First-principles data

Within DFT (PBEsol), CaCdAl₈O₁₄ [C2] is found to have a low-frequency dielectric constant of 19.4. Within DFT (PBEsol), InAl₄As₄P [R3m] (remark: doubtful) is found to have a low-frequency dielectric constant of 12.3. Within r2SCAN meta-GGA, YZnAsO [P4/nmm] is found to have a low-frequency dielectric constant of 25.4. Within r²SCAN+U and HSE06, Ca₃Fe₂(SeO₃)₆ [R3̄c] is found to have a low-frequency dielectric constant of 9.1.